First-principles data

HSEsol, of the electrons alone, at long wavelengths run on GeS in P63mc finished: birefringence magnitude = 0.868, RI = 2.349 [measured: GeS (Pnma): refractive index 3.267 (at 589 nm)]
r2SCANh, of the electrons alone, at long wavelengths run on ZnI3 in C2 finished: birefringence magnitude = 0.597, RI = 2.038
r2SCAN, of the electrons alone, at long wavelengths run on Mg2TeS in Pna21 finished: birefringence magnitude = 0.036, RI = 2.125
r2SCAN, of the electrons alone, at long wavelengths run on KLaW2O8 in I-4 finished: birefringence magnitude = 0.001, RI = 1.888
HSEsol, of the electrons alone, at long wavelengths run on zinc-blende Ge0.5Si0.5 in F-43m finished: birefringence magnitude = 0.000, RI = 3.515
r2SCANh, of the electrons alone, at long wavelengths run on CaMo2O7 in P21 finished: birefringence magnitude = 0.089, RI = 1.642
r2SCAN+U, of the electrons alone, at long wavelengths run on WO3 in P21/c finished: birefringence magnitude = 0.272, RI = 2.297 [measured: WO3 (phase not stated): refractive index 2.2 (film, at 500 nm, effective index, CVD at 400 C on Si(111), as-deposited, ellipsometry)]
r2SCANh, of the electrons alone, at long wavelengths run on Ca7(CN2)3F8 in R-3m finished: birefringence magnitude = 0.158, RI = 1.585